Calculated properties

Cd3 Ge1 In2 O8 (space group Cm) | DFT (PBE) | volume of the conventional unit cell: 404.1 Å³ | number of formula units Z: 2 | volume per atom: 14.43 Å³
Cd2TeS (space group Pna21) | HSEsol | volume of the conventional unit cell: 462.4 Å³ | number of formula units Z: 4
La3 O6 Pb1 (space group R-3) | hybrid DFT (HSE06) | volume of the conventional unit cell (hexagonal axes): 1072 Å³ | number of formula units Z: 6
Cd2 S5 Se1 Zn4 (space group R3m) | hybrid DFT (HSE06) | volume of the conventional unit cell (hexagonal axes): 801.7 Å³ | number of formula units Z: 3
Sc2NiAl4Si2 (space group I4/mmm) | DFT (r2SCAN) | volume of the conventional unit cell (Z = 2): 296.2 Å³
Mg5 Sb2 Si1 (space group R-3m) | r2SCAN+rVV10 | volume of the conventional unit cell (hexagonal axes): 1156 Å³ | number of formula units Z: 6
Co1 Hf5 Sn3 (space group P6_3/mcm) | DFT (r2SCAN) | volume of the conventional unit cell: 366.3 Å³ | number of formula units Z: 2 | volume per atom: 20.35 Å³
B2 CaCd (space group Pm-3m) | DFT (PBEsol) | volume of the conventional unit cell: 53.58 Å³ | number of atoms in the cell: 2
Ru1 Si1 (space group Immm) | DFT (r2SCAN) | volume of the conventional unit cell: 106.2 Å³ | number of formula units Z: 4
Sr2PdAlGa2 (space group P-6m2) | PET-OMat-S (machine-learned potential) | volume of the conventional unit cell: 156.4 Å³ | number of formula units Z: 1 | volume per atom: 26.07 Å³
A15 V3Ir (space group Pm-3n) | PBE+D3 | volume of the conventional unit cell (Z = 2): 105.6 Å³ | volume per atom: 13.20 Å³
YTiCu (space group P4/nmm) | hybrid DFT (HSE06) | volume of the conventional unit cell (Z = 2): 122.0 Å³